Computed values

- YbAgF₄ in No. 140: r2SCAN nearest-neighbour Yb–F distance 2.25 Å, nearest-neighbour Ag–F distance 2.36 Å
- Zn(HSeO₃)₂·4H₂O in No. 15: r²SCAN+rVV10 nearest-neighbour H–O distance 0.98 Å, nearest-neighbour Se–O distance 1.68 Å, nearest-neighbour Zn–O distance 2.02 Å
- In2GaSn in Fm-3m: r2SCAN nearest-neighbour In–Ga distance 3.19 Å, nearest-neighbour In–Sn distance 3.19 Å
- CaSiAs₂ in No. 122: r2SCAN nearest-neighbour Si–As distance 2.34 Å, nearest-neighbour Ca–As distance 2.97 Å
- Mg₃Au₂ in No. 164: r2SCAN nearest-neighbour Mg–Au distance 2.74 Å
- RbCoUN₃ in No. 11: r2SCAN nearest-neighbour Co–N distance 1.89 Å, nearest-neighbour U–N distance 2.16 Å, nearest-neighbour Rb–N distance 3.07 Å
- orthorhombic GdVO₃: r²SCAN+U nearest-neighbour V–O distance 1.98 Å, nearest-neighbour Gd–O distance 2.28 Å
- Pu₇O₁₂ in No. 148: r2SCAN nearest-neighbour Pu–O distance 2.27 Å
- YScMgGa in No. 216: r2SCAN nearest-neighbour Sc–Mg distance 3.07 Å, nearest-neighbour Y–Ga distance 3.07 Å, nearest-neighbour Y–Mg distance 3.07 Å
- C14H17N3S in P-1: r²SCAN+rVV10 nearest-neighbour H–N distance 1.02 Å, nearest-neighbour C–H distance 1.08 Å, nearest-neighbour C–N distance 1.16 Å, distance between nearest carbon atoms 1.36 Å, nearest-neighbour C–S distance 1.68 Å
- KAc₂UO₆ in No. 58: r²SCAN+U nearest-neighbour U–O distance 2.11 Å, nearest-neighbour Ac–O distance 2.47 Å, nearest-neighbour K–O distance 2.52 Å
- KLiGeO3 in Cmcm: r2SCAN nearest-neighbour Ge–O distance 1.73 Å, nearest-neighbour Li–O distance 1.92 Å, nearest-neighbour K–O distance 2.66 Å
- Y₂Pd₆P in No. 225: r2SCAN nearest-neighbour Pd–P distance 2.29 Å, nearest-neighbour Y–Pd distance 3.04 Å
- CoRh6Ga in C2/m: r2SCAN distance between nearest rhodium atoms 2.63 Å, nearest-neighbour Co–Rh distance 2.65 Å, nearest-neighbour Rh–Ga distance 2.67 Å
- (ClF₂)(BF₄) in No. 14: r²SCAN+rVV10 nearest-neighbour B–F distance 1.37 Å, nearest-neighbour Cl–F distance 1.59 Å
- MnInCr2O6 in P1: r²SCAN+U nearest-neighbour Cr–O distance 1.95 Å, nearest-neighbour Mn–O distance 1.95 Å, nearest-neighbour In–O distance 2.06 Å
- BaSrPdO₃ in No. 12: r2SCAN nearest-neighbour Pd–O distance 2.02 Å, nearest-neighbour Sr–O distance 2.52 Å, nearest-neighbour Ba–O distance 2.59 Å
- Tl₂Te₃O₇ in No. 2: r2SCAN nearest-neighbour Te–O distance 1.84 Å, nearest-neighbour Tl–O distance 2.48 Å
- K₃FeNp₂O₉ in No. 164: r2SCAN nearest-neighbour Np–O distance 2.02 Å, nearest-neighbour Fe–O distance 2.03 Å, nearest-neighbour K–O distance 2.87 Å
- BaPtSb in No. 109: r²SCAN+rVV10 nearest-neighbour Pt–Sb distance 2.65 Å, nearest-neighbour Ba–Pt distance 3.49 Å
- Ca4ZnCoSi4O14 in P-4: r²SCAN+U nearest-neighbour Si–O distance 1.60 Å, nearest-neighbour Zn–O distance 1.93 Å, nearest-neighbour Co–O distance 1.95 Å, nearest-neighbour Ca–O distance 2.38 Å
- Li₂AcReN₄ in No. 31: r2SCAN nearest-neighbour Re–N distance 1.81 Å, nearest-neighbour Li–N distance 2.02 Å, nearest-neighbour Ac–N distance 2.56 Å
- HfZr₂Bi₃ in No. 63: r²SCAN+rVV10 nearest-neighbour Hf–Bi distance 2.89 Å, nearest-neighbour Zr–Bi distance 3.02 Å
- Sr₂TiO₄ in No. 14: r2SCAN nearest-neighbour Ti–O distance 1.78 Å, nearest-neighbour Sr–O distance 2.40 Å
- C₁₂H₂₁NO₄ in No. 1: r²SCAN+rVV10 nearest-neighbour H–N distance 1.02 Å, nearest-neighbour C–H distance 1.09 Å, nearest-neighbour C–O distance 1.19 Å, nearest-neighbour C–N distance 1.35 Å
- MnSbO4 in Cmmm: r²SCAN+U nearest-neighbour Mn–O distance 1.94 Å, nearest-neighbour Sb–O distance 1.98 Å
- Zr2Ru3In in P4/mmm: r2SCAN nearest-neighbour Zr–Ru distance 2.76 Å, nearest-neighbour Ru–In distance 2.82 Å
- MgRuIr₆ in No. 123: r2SCAN distance between nearest iridium atoms 2.68 Å, nearest-neighbour Ru–Ir distance 2.68 Å, nearest-neighbour Mg–Ir distance 2.71 Å
- Ba₃Ag₂Zn₂ in No. 71: r2SCAN distance between nearest zinc atoms 2.59 Å, nearest-neighbour Ag–Zn distance 2.77 Å, nearest-neighbour Ba–Zn distance 3.40 Å, nearest-neighbour Ba–Ag distance 3.50 Å
- HfZrCSe in P63mc: r2SCAN nearest-neighbour Hf–C distance 2.30 Å, nearest-neighbour Zr–C distance 2.35 Å, nearest-neighbour Hf–Se distance 2.76 Å
- Bi₂ZnF₈ in No. 12: r2SCAN nearest-neighbour Zn–F distance 1.97 Å, nearest-neighbour Bi–F distance 2.13 Å
- Y₃Te₂Se₂ in No. 12: r²SCAN+rVV10 nearest-neighbour Y–Se distance 2.89 Å, nearest-neighbour Y–Te distance 3.01 Å